{"compound": "CuPN2", "space_group": "I-42d", "method": "DFT-HSE06", "conventional cell volume (16 atoms) [Å³]": 153.6}
{"compound": "CuAgZnSiTe4", "space_group": "C2", "method": "DFT-PBEsol", "volume of the unit cell (Z = 2) [Å³]": 440.4}
{"compound": "La2ZrS5", "space_group": "Pnma", "method": "r2SCAN+D3", "volume of the conventional unit cell (32 atoms) [Å³]": 697.3}
{"compound": "GeSb2Te4 (GST-124)", "space_group": "R3m", "method": "DFT (LDA)", "unit cell volume (hexagonal axes) [Å³]": 627.9, "number of formula units Z": 3}
{"compound": "TiO(SO4) (titanium oxide sulfate)", "space_group": "Pnma", "method": "DFT-r2SCAN", "unit cell volume [Å³]": 383.3, "number of formula units Z": 4}
{"compound": "Ru2Ge3", "space_group": "I4/mmm", "method": "DFT-PBE", "volume of the unit cell (Z = 2) [Å³]": 149.4, "volume per atom [Å³]": 14.94}
{"compound": "AuAlTe2", "space_group": "P-3m1", "method": "DFT-PBEsol", "volume of the conventional unit cell [Å³]": 95.35, "number of formula units Z": 1}
{"compound": "BaPd4P2", "space_group": "Cmmm", "method": "DFT-r2SCAN", "volume of the unit cell [Å³]": 268.8, "number of formula units Z": 2, "volume per atom [Å³]": 19.20}